Calculated properties

Crystal  Symmetry  Method  Remark  Total magnetic moment [μB/formula unit]
MnFeAl2  I4/mmm  PBEsol  the magnetic order is undecided  0.00